First-principles data

Q: What does r²SCAN give for Ta5C3P2 (space group R-3m)?
A: The DOS within ~0.2 eV of EF is 0.254 states/eV per atom.

Task: estimate the r²SCAN result for the (001) surface of CaMnZnP2 (space group P21/m).
Answer: E_surf 0.87 J/m²

Task: estimate the HSE06 result for the LiCaUF8(101) surface (space group I-4) (terminated by F over Li, from the bulk band edges).
Answer: surface ionisation energy 9.37 eV

Q: What does PBEsol give for a slab model of the (100) surface of TaVMo (thickness ≈ 8 Å, indices referred to the ordered cell, Cr substituted for the outermost V)?
A: The magnetization M is 0.32 μ_B/atom.

Task: estimate the r²SCAN result for FeNi3 (space group Cmmm).
Answer: NN Fe–Ni separation 2.47 Å and nearest-neighbour Ni–Ni distance 2.47 Å

Task: estimate the r²SCAN result for the Nb_Ta + Ta_Nb antisite pair in Ta4NbC4 (space group I4/m) (charge: 0).
Answer: formation energy of a pair of neighbouring anti-site defects 0.15 eV

Q: What does r²SCAN give for YbBi2O4Br (space group P4/mmm)?
A: The DOS effective mass md* of the conduction band is 14 m0, the conduction-band effective DOS at 300 K is 1.3e+21 cm^-3, the E(next same-spin CB) − E(lowest CB) is 0.95 eV, the hole mass is 4.2 m0, the hole density-of-states effective mass is 6.1 m0 and the hole effective density of states (Nv) at 300 K is 3.8e+20 cm^-3.

Task: estimate the r²SCAN result for KYbO2 (space group P6_3/mmc).
Answer: K/μ 1.67, longitudinal wave speed cL 5.00 km s⁻¹, transverse wave speed cT 2.89 km s⁻¹, mean acoustic wave velocity 3.20 km s⁻¹, characteristic Debye temperature Θ 384 K and glass limit of κ_lat 0.97 W/(m·K)

Task: estimate the r²SCAN result for Mg5In3 (space group Fmmm).
Answer: elastic tensor component C11 79.7 GPa, elastic tensor component C12 31.0 GPa, elastic tensor component C13 29.1 GPa, elastic tensor component C22 78.5 GPa, elastic tensor component C23 28.4 GPa and elastic tensor component C33 81.7 GPa

Q: What does r²SCAN give for Au2GeBi (space group Pmmn)?
A: The Au 5d orbital occupancy per atom is 9.6, the barycentre of the filled part of the Au 5d band referenced to the Fermi energy is -5.01 eV, the Ge 4s orbital occupancy per atom is 1.7, the barycentre of the filled part of the Ge 4s band referenced to the Fermi energy is -8.33 eV, the Ge 4p orbital occupancy per atom is 2.8 and the barycentre of the filled part of the Ge 4p band referenced to the Fermi energy is -3.62 eV.

Q: What does r2SCAN+U give for Zn2CoTeO6 (space group C2/c)?
A: The DOS effective mass md* of the conduction band is 0.31 m0, the conduction-band effective DOS at 300 K is 4.3e+18 cm^-3, the E(next same-spin CB) − E(lowest CB) is 1.51 eV, the hole mass is 30 m0, the hole density-of-states effective mass is 20 m0 and the hole effective density of states (Nv) at 300 K is 2.2e+21 cm^-3.

Q: What does HSE06+SOC give for hole carriers in Ba3Ta2S8 (space group P2/m)?
A: The thermoelectric power at 600 K and a carrier density of 1e+18 cm⁻³ is 574 μV K⁻¹, the thermoelectric power at 600 K and a carrier density of 1e+19 cm⁻³ is 377 μV K⁻¹, the thermoelectric power at 600 K and a carrier density of 1e+20 cm⁻³ is 189 μV K⁻¹ and the thermoelectric power at 600 K and a carrier density of 1e+21 cm⁻³ is 74 μV K⁻¹.

Task: estimate the HSE06 result for C4H7NO4 (space group C2/c).
Answer: computed min. direct gap 6.42 eV and computed Eg (with SOC) 6.42 eV

Task: estimate the HSE06+SOC result for holes in Na5H7Se4O18 (space group P-1) (remark: The holes are so heavy that they may hop rather than move in bands, which the calculation assumes).
Answer: thermoelectric power at 300 K and a carrier density of 1e+18 cm⁻³ 780 μV K⁻¹, thermoelectric power at 300 K and a carrier density of 1e+19 cm⁻³ 581 μV K⁻¹, thermoelectric power at 300 K and a carrier density of 1e+20 cm⁻³ 383 μV K⁻¹ and thermoelectric power at 300 K and a carrier density of 1e+21 cm⁻³ 181 μV K⁻¹

Task: estimate the HSE06+SOC result for In2Te3 (space group Cc).
Answer: thermoelectric power of the undoped crystal at 600 K with density-of-states scattering -832 μV K⁻¹ and thermoelectric power of the undoped crystal at 900 K with density-of-states scattering -553 μV K⁻¹

Q: What does r²SCAN give for Ba5Y8Zn4O21 (space group I4/m)?
A: The mean net atomic charge of Ba from Bader analysis is 1.53 e, the mean net atomic charge of Y from Bader analysis is 2.19 e, the mean net atomic charge of Zn from Bader analysis is 1.23 e and the mean net atomic charge of O from Bader analysis is -1.43 e.

Task: estimate the r²SCAN result for La8PtCu2 (space group C2/m).
Answer: DOS at EF with SOC 0.88 per eV per atom and cohesion energy calculated with SO coupling 4.25 eV/atom

Task: estimate the r²SCAN result for monoclinic Gd2O3 (T/K = 300).
Answer: median mean free path Λ of thermal energy carriers 18 nm, median vg of heat-carrying phonons 2.7 km s⁻¹ and τ_median of heat-conducting phonons 6.5 ps

Q: What does r2SCAN+U+rVV10 give for Fe2PtI8 (space group C2/m)?
A: The mean net atomic charge of Fe from Bader analysis is 1.11 e, the mean net atomic charge of Pt from Bader analysis is 0.01 e and the mean net atomic charge of I from Bader analysis is -0.28 e.

Q: What does r²SCAN give for Zr2NbH6 (space group I4/mmm)?
A: The formation energy per atom is -0.51 eV/atom.

Q: What does r2SCAN+rVV10 with HSE06 band edges give for Nb incorporated on the Hf sublattice (NbHf) in CdI2-type HfS2 (at the defect's most favorable μ limit)?
A: The defect formation enthalpy with the Fermi energy at midgap is 0.74 eV.

Q: What does r2SCAN+rVV10 give for Pb2O3 (space group R-3) (at 300 K)?
A: The wavenumber below which vibrational modes carry 50% of the heat current is 33 cm-1 and the wavenumber below which vibrational modes carry 90% of the heat current is 113 cm-1.

Q: What does r2SCAN+U give for ZrVSi2O7 (space group C2)?
A: The magnetization M is 0.00 μ_B/atom.

Task: estimate the HSE06 result for SrSnSi5N8 (space group Pmn2_1).
Answer: computed energy band gap 3.15 eV